DFT (LDA) predicts that lithium metahafnate (C2/c, no. 15) has a unit cell volume of 227.6 Å³, a number of atoms in the cell of 24 and a volume per atom of 9.482 Å³.
DFT (r2SCAN) gives YRh2Al2 (P4/nmm, no. 129) a unit cell volume of 177.0 Å³, a number of formula units Z of 2 and a volume per atom of 17.70 Å³.
DFT (PBEsol) gives ordered Mg0.8Hg0.2S0.8Te0.2 (Cm, no. 8) a unit cell volume (20 atoms) of 494.1 Å³.
HSE06+D3 predicts that ScBrI2 (Cm, no. 8) has a volume of the unit cell of 368.0 Å³, a number of formula units Z of 2 and a volume per atom of 46.00 Å³.